According to r²SCAN, NbMnRuSi (niobium manganese ruthenium silicide) [F-43m, No. 216] has a B/G ratio of 2.11, a longitudinal elastic wave velocity (v_l) of 7.04 km/s, a transverse elastic wave velocity v_t of 3.80 km/s, an average sound velocity of 4.24 km/s, a characteristic Debye temperature Θ of 532 K and a κ_ph,min of 1.5 W/(m K). At the r2SCAN with HSE06 band edges level, interstitial H in Ca3VN3 [Cmcm] shows a zero-phonon line for electron capture in charge state +1 of 0.95 eV and a reorganization energy for electron capture by the q = +1 defect of 0.54 eV.